Formula	Symmetry	Method	Unit cell volume (40 atoms) [Å³]
LiBa₂RuO₆	Fm-3m	WC	515.7